{"compound": "Al1 In1 S4 Zn1", "space_group": "I-4", "method": "r2SCAN meta-GGA", "max. EO coefficient rij [pm/V]": 3.15, "largest EO figure of merit n³r [pm/V]": 36.2, "maximum n³r/ε with ε along the applied field [pm/V]": 4.34}
{"compound": "CdSn2I6", "space_group": "C2/m", "method": "r2SCAN+rVV10", "G [GPa]": 8, "elastic modulus (E) [GPa]": 20}